When trigonal AlNb2WC2 (space group P3m1, #156) is calculated with DFT (r2SCAN), the volume of the conventional unit cell (12 atoms) is 157.0 Å³.